DFT results

When LaYPd4Sn2 in R-3m is calculated with r²SCAN, the reflectivity for light of wavelength 450 nm is 33 %, the reflectivity for light of wavelength 550 nm is 41 %, the reflectivity for light of wavelength 633 nm is 46 % and the reflectivity for light of wavelength 650 nm is 47 %. We ran r²SCAN on Sc4Pt5Zn in P4/mmm and found that its reflectivity for light of wavelength 450 nm is 29 %, its reflectivity for light of wavelength 550 nm is 48 %, its reflectivity for light of wavelength 633 nm is 60 % and its reflectivity for light of wavelength 650 nm is 62 %. When Dy5Au2Sb in I4/mcm is calculated with r²SCAN, the reflectivity for light of wavelength 450 nm is 40 %, the reflectivity for light of wavelength 550 nm is 46 %, the reflectivity for light of wavelength 633 nm is 52 % and the reflectivity for light of wavelength 650 nm is 54 %. We ran r²SCAN on VRuIrGa in F-43m and found that its reflectivity for light of wavelength 450 nm is 53 %, its reflectivity for light of wavelength 550 nm is 57 %, its reflectivity for light of wavelength 633 nm is 56 % and its reflectivity for light of wavelength 650 nm is 56 %. We ran r²SCAN on Ca2LaRh in Pnma and found that its reflectivity for light of wavelength 450 nm is 48 %, its reflectivity for light of wavelength 550 nm is 52 %, its reflectivity for light of wavelength 633 nm is 57 % and its reflectivity for light of wavelength 650 nm is 57 %. When TlBa4Bi3O12 in C2/m is calculated with r²SCAN, the reflectivity for light of wavelength 450 nm is 16 %, the reflectivity for light of wavelength 550 nm is 13 %, the reflectivity for light of wavelength 633 nm is 12 % and the reflectivity for light of wavelength 650 nm is 13 %.